First-principles data

PBEsol run on titanium indium nitride (Ti2In2N) in R-3m finished: volume of the unit cell (hexagonal axes, 15 atoms) = 242.0 Å³
r²SCAN run on CuAu-I ordered InGaAs2 in P-4m2 finished: unit-cell volume = 102.1 Å³, number of atoms in the cell = 4
r²SCAN run on thallium strontium telluride (Tl4SrTe3) in I4/mcm finished: cell volume (32 atoms) = 1096 Å³
LDA run on barium indium oxide (Ba3In4O9) in R-3 finished: cell volume V (hexagonal axes, Z = 3) = 720.5 Å³